## ordered Mg₀.₇₅Zn₀.₂₅In₂S₄ in P2/m, no. 10
r²SCAN+rVV10 results
volume of the unit cell: 612.6 Å³
number of atoms in the cell: 28

## MgCa₃ in Cmcm, no. 63
DFT-PBEsol results
volume of the unit cell (Z = 4): 580.4 Å³
volume per atom: 36.27 Å³

## CdIn2S4 in Fd-3m
DFT-HSE06 results
volume of the unit cell (Z = 8): 1295 Å³

## NaCl-type yttrium bismuthide
r²SCAN+rVV10 results
volume of the unit cell (Z = 4): 249.2 Å³

## lead dihydride in Pnma, no. 62
DFT-PBEsol results
volume of the unit cell (Z = 4): 186.6 Å³

## Fe5In in P-3m1
DFT-PBEsol results
volume of the unit cell: 74.92 Å³
number of formula units Z: 1

## AgMoK₂Br₆ in Fm3̄m, no. 225
PET-OMat-S (machine-learned potential) results
volume of the unit cell (40 atoms): 1289 Å³

## Sb2Se3 in Pnma
CHGNet 0.3.0+D3(BJ) (machine-learned potential) results
volume of the unit cell: 490.9 Å³
number of formula units Z: 4

## Re₂Nb in P3̄m1, no. 164
DFT-r2SCAN results
volume of the unit cell: 47.04 Å³
number of atoms in the cell: 3

## Cu₇P in Fm3̄m, no. 225
DFT-r2SCAN results
volume of the unit cell (32 atoms): 370.9 Å³

## potassium hydrogen difluoride in R3̄m, no. 166
N12 results
volume of the unit cell (hexagonal axes): 203.6 Å³
number of atoms in the cell: 12

## sodium hexafluoroplatinate in P3̄m1, no. 164
rev-vdW-DF2 results
volume of the unit cell: 115.4 Å³
number of atoms in the cell: 9

## Cd3Mg2STe4 in Cm
DFT-PBEsol results
volume of the unit cell: 631.7 Å³
number of atoms in the cell: 20

## cubic cesium lead tribromide in Pm3̄m, no. 221
r²SCAN-L results
volume of the unit cell (Z = 1): 207.7 Å³

## cubic copper(I) nitride
DFT-r2SCAN results
volume of the unit cell: 54.32 Å³
number of atoms in the cell: 4

## SnSiO₄ in P6₃, no. 173
r²SCAN+D3(BJ) results
volume of the unit cell: 225.9 Å³
number of formula units Z: 2

## Pb₂Pt₃Te₂ in P3̄m1, no. 164
r²SCAN+rVV10 results
volume of the unit cell: 162.5 Å³
number of atoms in the cell: 7

## h-lutetium manganite in P6₃cm, no. 185
vdW-DF3-opt2 results
volume of the unit cell: 355.2 Å³
number of formula units Z: 6

## Fe₃Sr₄O₁₀ in I4/mmm, no. 139
DFT-r2SCAN results
volume of the unit cell (34 atoms): 407.0 Å³

## SnPbBaTeSe₂ in Cm, no. 8
r²SCAN+rVV10 results
volume of the unit cell: 388.3 Å³
number of atoms in the cell: 12

## SrIrO3 in Cmcm
DFT-r2SCAN results
volume of the unit cell: 245.8 Å³
number of formula units Z: 4

## SbBiSe2Te in R3m
PET-OMAD-S+D3(BJ) (machine-learned potential) results
volume of the unit cell (hexagonal axes): 406.5 Å³
number of atoms in the cell: 15
volume per atom: 27.10 Å³

## ZnCd₂O₂Cl₂ in C2/m, no. 12
SevenNet-l3i5 (machine-learned potential) results
volume of the unit cell (14 atoms): 255.3 Å³
volume per atom: 18.24 Å³

## CsIF6 in R-3
rSCAN results
volume of the unit cell (hexagonal axes, 24 atoms): 450.1 Å³
volume per atom: 18.75 Å³